Ti10TaW2MoN14 (P1); r²SCAN; cell volume (Z = 1): 272.2 Å³
AgLiAl2Te4 (I-4); r²SCAN; cell volume (Z = 2): 486.1 Å³
Hf2InC MAX phase; HSE06; cell volume V (8 atoms): 141.2 Å³; volume per atom: 17.65 Å³
Ru3Si (Fm-3m); PET-OMat-S (machine-learned potential); unit cell volume: 218.5 Å³; number of formula units Z: 4
ordered Cs0.5Rb0.5Na2As (Pmm2); MACE-MPA-0 (machine-learned potential); unit cell volume (8 atoms): 264.6 Å³
LiAlGe7 (P-43m); r²SCAN; unit-cell volume (9 atoms): 193.1 Å³; volume per atom: 21.46 Å³
CsUCl6 (R-3m); r2SCAN+U; unit cell volume (hexagonal axes, 24 atoms): 865.2 Å³
Hf2RuAu (P4/mmm); r²SCAN; unit cell volume: 72.68 Å³; number of formula units Z: 1
HfTa4W (C2/m); r²SCAN; unit cell volume (Z = 2): 219.0 Å³
Zn4SSeTe2 (I-42m); r²SCAN; volume of the conventional unit cell: 394.8 Å³; number of atoms in the cell: 16; volume per atom: 24.67 Å³
BaHSCl (P6_3mc); PET-OMAD-S (machine-learned potential); cell volume V: 201.3 Å³; number of atoms in the cell: 8; volume per atom: 25.17 Å³
ZrPtPd2 (Cmcm); PBEsol; unit-cell volume (Z = 4): 252.2 Å³; volume per atom: 15.76 Å³
SrScCuTe3 (P2_1/m); r²SCAN; volume of the conventional unit cell: 348.9 Å³; number of atoms in the cell: 12
PtCuAl2 (P-3m1); AM05; unit-cell volume: 63.18 Å³; number of formula units Z: 1; volume per atom: 15.79 Å³
PaPuV2O8 (P1); r²SCAN; cell volume: 140.9 Å³; number of atoms in the cell: 12
LiInPb2O6 (Pmm2); PBEsol; unit cell volume (10 atoms): 150.1 Å³
SrRh2Sn2 (I4/mmm); PET-OMAD-S (machine-learned potential); unit-cell volume (10 atoms): 220.3 Å³; volume per atom: 22.03 Å³
Ti3InC2 MAX phase; r²SCAN; unit cell volume: 160.7 Å³; number of formula units Z: 2
Sc2HfO5 (Cmcm); r²SCAN; unit cell volume: 429.4 Å³; number of formula units Z: 4; volume per atom: 13.42 Å³
tetragonal scheelite BiVO4; r2SCAN+D3(BJ); volume of the conventional unit cell: 301.8 Å³; number of atoms in the cell: 24
Nb3V3Fe2 (R3m); r2SCAN+rVV10; conventional cell volume (hexagonal axes): 335.3 Å³; number of atoms in the cell: 24
DyPtAl (Pnma); r²SCAN; volume of the unit cell: 233.4 Å³; number of formula units Z: 4; volume per atom: 19.45 Å³
1:2 ordered perovskite Ba3MgTa2O9; revTPSS; cell volume (15 atoms): 205.5 Å³
LiAg3Ge2O6 (P2_1); r²SCAN; conventional cell volume (24 atoms): 321.9 Å³; volume per atom: 13.41 Å³